r²SCAN gives tetragonal BaTiP2 in #129 a unit-cell volume (Z = 2) of 205.1 Å³. PET-OMAD-S (machine-learned potential) predicts that Ca7MgC16 in Fmmm has a volume of the conventional unit cell of 1566 Å³ and a number of atoms in the cell of 96. PBEsol+D3 predicts that rhombohedral Al2SbBi in #160 has a conventional cell volume (hexagonal axes) of 366.5 Å³ and a number of atoms in the cell of 12. GFN1-xTB (tight binding) gives Ga4NP2As in P-4m2 a cell volume V (Z = 1) of 162.1 Å³. r²SCAN gives hexagonal Zr3Ti3CoS2 in #189 a volume of the unit cell of 145.7 Å³ and a number of formula units Z of 1. r2SCAN+rVV10 predicts that orthorhombic BiSbSe3 in Pnma has a unit cell volume (Z = 4) of 560.2 Å³ and a volume per atom of 28.01 Å³. r²SCAN predicts that tetragonal LaMnRhSi2 in #119 has a cell volume V of 177.9 Å³ and a number of formula units Z of 2. PET-OMat-S (machine-learned potential) predicts that Ti3Ni2Ga in P4/mmm has a volume of the conventional unit cell (Z = 1) of 86.03 Å³ and a volume per atom of 14.34 Å³. GGA-PBEsol gives AgIn2SbTe2 in I-4m2 a conventional cell volume of 403.1 Å³ and a number of atoms in the cell of 12. rVV10 predicts that rhombohedral Hf2PSe2 in #166 has a volume of the conventional unit cell (hexagonal axes, Z = 3) of 336.8 Å³. MS2 predicts that cubic KCaTa2O6 in #225 has a volume of the unit cell (Z = 4) of 509.4 Å³ and a volume per atom of 12.74 Å³. r²SCAN gives WRh2 in Pnma a volume of the unit cell (Z = 4) of 171.4 Å³. r²SCAN gives Ca2MgO3 in P-3m1 a unit cell volume of 73.50 Å³ and a number of formula units Z of 1. HSE gives HgZnTe2 in R3m a volume of the unit cell (hexagonal axes, 24 atoms) of 771.3 Å³. r²SCAN gives cubic MnGa12 in #204 (remark: doubtful) a unit cell volume (Z = 2) of 441.2 Å³ and a volume per atom of 16.97 Å³. SevenNet-l3i5 (machine-learned potential) gives trigonal Cd2HgS2Se in #156 a cell volume V (Z = 1) of 166.4 Å³ and a volume per atom of 27.74 Å³.